Within HSE06 + SOC, tungsten diselenide (WSe2) [#187] is found to have a 900 K thermoelectric power (TEP) without doping of -76 μV/K.
Within r2SCAN + SOC, Cu2ZnGeSe2S2 [Pmn21] (remark: The undoped crystal's own electrons and holes change the coefficient by 10 μV/K or more up to 10¹⁸ per cm³ at 600 K and up to 10¹⁹ at 900 K, and the second set's often at heavier doping and lower temperature too. Those values, of which some even have their sign reversed, hang on the gap, and on giving electrons and holes the same relaxation time. r2SCAN usually makes a gap too narrow. HSE06 gives these bands a gap of 1.45 eV) is found to have a 600 K thermoelectric power (TEP) without doping of -366 μV/K and a 900 K thermoelectric power (TEP) without doping of -253 μV/K.
Within HSE06 + SOC, ordered CdTe0.5S0.5 [#122] is found to have a 900 K thermoelectric power (TEP) without doping of -649 μV/K.
Sr2BiAlS5 [#36] was studied in r2SCAN + SOC, where its 900 K thermoelectric power (TEP) without doping equals -143 μV/K.
chalcopyrite magnesium silicon arsenide [#122] was studied in HSE06 + SOC, where its intrinsic Seebeck coefficient along the a axis at 900 K equals -329 μV/K and its undoped c-axis Seebeck coefficient at 900 K equals -226 μV/K.
LiZnSb [F-43m] was studied in HSE06 + SOC, where its 900 K thermoelectric power (TEP) without doping equals 22 μV/K.
Within HSE06 + SOC, Si2Te [Cmcm] is found to have a 300 K thermoelectric power (TEP) without doping of -21 μV/K, a 600 K thermoelectric power (TEP) without doping of -16 μV/K and a 900 K thermoelectric power (TEP) without doping of -22 μV/K.
BaCu2P4 [#70] was studied in HSE06 + SOC, where its undoped c-axis Seebeck coefficient at room temperature equals 7 μV/K, its undoped c-axis Seebeck coefficient at 600 K equals 6 μV/K and its undoped c-axis Seebeck coefficient at 900 K equals -4 μV/K.